Compound, Space group, System, Theory, Remark, Volumetric strain [%]
C28H22O2S4, #14, under an applied pressure of 1 GPa, r²SCAN+D3(BJ), doubtful: two programs disagree under rVV10, -6.664
Ca3Sc3Sn2TaO14, P321, at 3 GPa, hybrid DFT (HSE06), -, -2.666
Bi2Te3 (bismuth telluride), #166, under an applied pressure of 2 GPa, DFT (r2SCAN), -, -3.975
VTiZr2S8, #164, under an applied pressure of 2 GPa, r²SCAN+D3(BJ), -, -4.660
AlGaScN3, #107, under an applied pressure of 5 GPa, DFT (r2SCAN), -, -2.076
delafossite copper gallium oxide, #166, under an applied pressure of 2.5 GPa, DFT (r2SCAN), -, -1.446
ZnBeSeTe, #156, under an applied pressure of 1 GPa, DFT (r2SCAN), -, -1.501
Ni6FeMn, #123, under an applied pressure of 2 GPa, DFT (PBEsol), -, -0.929